First-principles data

yttrium oxide chloride (YOCl) (Pmmn)
functional: r2SCAN+D4
net magnetic moment: 0.00 μB/formula unit

CdAl4O7 (C2/c)
functional: HSE06
magnetic moment: 0.00 μB/formula unit

LiVO2F2 (P21/m)
functional: r2SCAN+U
magnetic moment per formula unit: 0.00 μB

LiSc (Pm-3m)
functional: r2SCAN+rVV10
magnetic moment: 0.00 μB/formula unit